DFT results

According to HSE06, BPt₂ (space group P4₂/mnm) has a volume of 13 Å³/atom. At the r2SCAN with HSE06 band edges level, hydrogen at an interstitial site (Hᵢ) in NaO₄RhZr (space group Imma) shows a transition level above valence band (+1/0) of 1.94 eV, a transition level below conduction band (+1/0) of 1.14 eV, a transition level above valence band (0/-1) of 2.04 eV and a transition level below conduction band (0/-1) of 1.04 eV. According to r²SCAN, Be₃Cd₄O₁₂Si₃Te (space group P4̄3n) has a highest phonon frequency of 1024 cm-1, a mean phonon frequency of 454 cm-1, a Debye temperature of the mean phonon frequency of 870 K, a widest phonon gap of 103 cm-1, a zero point energy of 84.4 meV/atom and an isochoric specific heat at 298 K of 0.437 J/(g K). At the r²SCAN level, NbIrSi (space group F-43m) shows a net magnetic moment of 0.0 μB/atom. At the r²SCAN level, BiCuOTe (space group P4/nmm) shows a longitudinal sound speed of 3.44 km/s, a transverse sound speed of 1.58 km/s, a mean sound speed of 1.78 km/s, a Debye temperature of 196 K and a minimum lattice thermal conductivity of 0.51 W/(m K). At the r2SCAN+rVV10 level, AlZrLaOxNy glass (Al:Zr:La = 48:31:21, O:N = 87:13) (remark: a learned potential made the glass) shows a harmonic heat capacity (500 K) of 0.587 J/(g K) and a harmonic heat capacity (600 K) of 0.610 J/(g K). According to r²SCAN, Al₅LaNiPd (space group Imm2) has a wavelength (dip in reflectance) of 690 nm and a reflectance (dip in reflectance) of 52 %. According to r2SCAN with HSE06 band edges, phosphorus at an interstitial site (Pᵢ) in Al₇BN₈ (space group Cm) (Δμ at the growth limit of lowest defect ΔHf) has a formation energy with Fermi level in mid gap of 4.27 eV. According to r²SCAN, BeSe₂Zn (space group Pmc2₁) has a highest polar longitudinal frequency of 547 cm-1. According to PET-MAD-S 1.6 (machine-learned potential), Ga₂In₂NSb₃ (space group P3m1) (shear strain of +1.2% between the [112̄0] and [0001] directions) has a lowest optical phonon at the zone centre (negative if imaginary) of 31.84 cm⁻¹. According to r2SCAN with HSE06 band edges, Rh2Si on Si(001), with segregated Cl (remark: this method failed its lab check) has an electron barrier of 0.67 eV and a hole barrier of 0.45 eV. According to LDA, CCoMnSi₂Y₂ (space group Cm) has a density of states within about 0.2 eV of the Fermi level of 0.477 states/eV per atom. At the r²SCAN level, HfInZn (space group P6̄m2) shows a plasma frequency of 3.89 eV, a rms Fermi velocity of 5.96 ×10⁵ m/s, a resistivity times mean free path of 20.7 ×10⁻¹⁶ Ω m², a lowest plasma frequency of 2.75 eV, a highest plasma frequency of 5.51 eV and a resistivity times mean free path along best axis of 10.9 ×10⁻¹⁶ Ω m². At the r2SCAN+U+rVV10 level, CrMn₅O₁₂ (space group C2/m) shows an electron mass within layers of 2.8 m_e, an electron density of states mass of 4.7 m_e, an effective density of conduction states at 300 K of 2.6e+20 per cm³, a distance to the next conduction band of its spin of 1.19 eV, a distance to the conduction bottom of the other spin of 1.59 eV and a hole mass of 2.6 m_e. According to r2SCAN+rVV10, La₂Rb₃Te₆Y (space group C2/m) has an energy above hull of 4 meV/atom, a cohesive energy of 4.24 eV/atom, a density of 4.90 g/cm³ and a formation energy with spin-orbit coupling of -1.705 eV/atom. At the mBEEF level, a neutral tin monovacancy (V_Sn) (site 1 of 2) in Ge₃Sn (space group C2) (periodic cell with 36 atoms) shows a density of states within about 0.4 eV of the Fermi level of 0.222 states/eV per atom. At the r2SCANh level, O₁₃Ta₂Ti₄ (space group C2/c) shows an electronic permittivity of 5.65, a lowest optical vibration at Γ of 49 cm⁻¹ and a highest vibration at Γ, with the longitudinal shift of 1004 cm⁻¹. According to r²SCAN, PtY₃ (space group Cmcm) has a mean Bader basin volume (Y) of 24.2 Å³ and a mean Bader basin volume (Pt) of 39.2 Å³. At the r2SCAN+rVV10 level, N₂SbSe₂ (space group C2/m) shows a permittivity at 633 nm (ε1) of 7.8 and a permittivity at 633 nm (ε2) of 3.5. According to r2SCAN+rVV10, Rb3BiNp2Te6 (space group C2/m) has an electrons per atom (filled shells, Rb 4p) of 6.0, a band centre from the valence band top (filled shells, Rb 4p) of -11.56 eV, an electrons per atom (filled shells, Bi 6s) of 2.0, a band centre from the valence band top (filled shells, Bi 6s) of -10.95 eV, an electrons per atom (filled shells, Bi 6p) of 2.4 and an electrons per atom (filled shells, Np 6d) of 1.9. At the r2SCAN+rVV10 level, Ca2As (space group I4/mmm) shows a bulk modulus of 42 GPa. At the r²SCAN level, AuHf₃Sb₂Zr₃ (space group P6̄2m) shows a plasma frequency of 3.02 eV, a rms Fermi velocity of 3.74 ×10⁵ m/s, a resistivity times mean free path of 20.6 ×10⁻¹⁶ Ω m², a lowest plasma frequency of 1.45 eV, a highest plasma frequency of 4.81 eV and a resistivity times mean free path along best axis of 8.23 ×10⁻¹⁶ Ω m². At the r2SCAN with HSE06 band edges level, hydrogen at an interstitial site (Hᵢ) in α-aluminum arsenate shows a transition level above valence band (+1/0) of 4.16 eV, a transition level below conduction band (+1/0) of 2.12 eV, a transition level above valence band (0/-1) of 4.33 eV and a transition level below conduction band (0/-1) of 1.95 eV. At the r2SCAN+rVV10 level, Y5AlTe4 (space group I4/m) shows a volume of 29 Å³/atom. According to r²SCAN, CaCs₂F₄ (space group I4/mmm) has a nearest neighbours (Ca–F) of 2.25 Å and a nearest neighbours (Cs–F) of 2.97 Å. At the r2SCAN with HSE06's shift level, In₁₃Se₂₃Si₂₂Te₄₂ glass (remark: a learned potential made the glass) shows a refractive index at 1550 nm of 2.717. At the r2SCAN+U level, Na₂O₆Sc₂V (space group C2/m) shows a nearest neighbours (V–O) of 1.87 Å, a nearest neighbours (Sc–O) of 2.07 Å and a nearest neighbours (Na–O) of 2.36 Å. At the PBEsol level, the (11-20) surface of MnFe2Co (space group P-6m2) (7.3 Å film) (remark: doubtful) shows a density of states within about 0.2 eV of the Fermi level of 1.259 states/eV per atom, a spin polarisation near the Fermi level of -2.40 % and a largest spin moment on one atom of 2.625 μB. According to r²SCAN, epsilon-Hf₃N₂ has a bulk modulus of 223 GPa. At the r²SCAN level, BaRuF6 (space group P-1) shows an elastic constant (C45) of 3.1 GPa, an elastic constant (C46) of 3.3 GPa and an elastic constant (C56) of 1.7 GPa. At the r2SCAN with HSE06 band edges level, a sulfur monovacancy (V_S) in silver thiophosphate (space group Pmn2₁) (Wyckoff site 4b, x = 0.22, y = 0.66, z = 0.57, growth conditions minimizing the defect formation energy) (remark: further charges may be stable) shows a formation energy with Fermi level in mid gap of 1.23 eV. At the r²SCAN level, CaCr₂P₂ (space group I4/mmm) shows a net magnetic moment of 0.0 μB/atom.